Computed values

compound & symmetry & method & remark & result \\
\hline
Y2FeAl4Ge2 & I4/mmm & r2SCAN & - & unit cell volume 333.9 Å³; number of formula units Z 2 \\
BaAu$_{2}$Se$_{2}$ & I4$_{1}$/amd & r2SCAN+rVV10 & - & cell volume 578.4 Å³; number of atoms in the cell 20 \\
HfSiO4 & P-4m2 & MACE-MPA-0+D3(BJ) (machine-learned potential) & - & unit cell volume 60.80 Å³; number of formula units Z 1 \\
ferroelectric LiTaO3 & R3c & AM05 & - & unit-cell volume (hexagonal axes, 30 atoms) 319.0 Å³ \\
ZnTe & F$\bar{4}$3m & bond-order (force field) & - & unit cell volume (Z = 4) 219.1 Å³ \\
NaFeO$_{2}$ & P31c & r2SCAN & - & cell volume 385.9 Å³; number of atoms in the cell 24 \\
Ba$_{6}$SbB$_{3}$S$_{12}$ & P2$_{1}$/c & vdW-DF3-opt2 & - & volume of the conventional unit cell 2198 Å³; number of atoms in the cell 88; volume per atom 24.98 Å³ \\
BaPdHgIn & R3m & r2SCAN & - & unit cell volume (hexagonal axes, Z = 3) 347.9 Å³ \\
ZnAl$_{2}$SnN$_{4}$ & Pm & MACE-MPA-0+D3(BJ) (machine-learned potential) & - & unit cell volume 96.83 Å³; number of atoms in the cell 8 \\
MnPSe3 & R-3 & r2SCAN+rVV10 & - & volume of the conventional unit cell (hexagonal axes) 701.7 Å³; number of atoms in the cell 30 \\
Rb$_{4}$PtAs$_{2}$ & R$\bar{3}$m & LDA & - & conventional cell volume (hexagonal axes) 752.5 Å³; number of formula units Z 3 \\
Cd$_{6}$S$_{2}$Se$_{3}$Te & Cm & LDA & - & unit cell volume (24 atoms) 657.6 Å³ \\
HfTa$_{4}$W & P4/mmm & r2SCAN+rVV10 & - & volume of the conventional unit cell (6 atoms) 108.5 Å³ \\
Ge$_{4}$AsP$_{3}$ & I4mm & LDA & - & unit-cell volume 284.0 Å³; number of formula units Z 2 \\
KHgInO$_{3}$ & P$\bar{1}$ & r2SCAN & - & cell volume 195.1 Å³; number of formula units Z 2 \\
Mg$_{2}$Cd$_{3}$ZnS$_{6}$ & C222 & r2SCAN & - & conventional cell volume 562.0 Å³; number of atoms in the cell 24; volume per atom 23.42 Å³ \\
SrTiO$_{3}$ & P4mm & MACE-MPA-0 (machine-learned potential) & - & conventional cell volume 61.73 Å³; number of formula units Z 1 \\
La$_{4}$Yb$_{3}$Rh$_{4}$Te$_{5}$ & R$\bar{3}$m & PBE & - & conventional cell volume (hexagonal axes, Z = 3) 1385 Å³ \\
ZrTiAs2 & P63mc & r2SCAN & - & cell volume 151.0 Å³; number of atoms in the cell 8 \\
Sb$_{2}$TaVO$_{8}$ & Cm & MACE-MPA-0 (machine-learned potential) & - & unit cell volume 328.9 Å³; number of atoms in the cell 24; volume per atom 13.70 Å³ \\
Au$_{4}$CdHgBr$_{8}$ & Amm2 & PBEsol & doubtful: it relaxed to a cell whose proportions differ from the given one's by over 8% & cell volume V 840.1 Å³; number of formula units Z 2 \\
Ag$_{2}$CdGeS$_{3}$Te & Pc & PET-OMAD-S (machine-learned potential) & - & unit cell volume 384.8 Å³; number of formula units Z 2 \\
FeGa$_{15}$Si$_{8}$Te$_{8}$ & C2 & r2SCAN+rVV10 & - & cell volume V (64 atoms) 1614 Å³ \\
PtSeTe & C2/m & vdW-DF3-opt1 & - & cell volume (12 atoms) 275.3 Å³ \\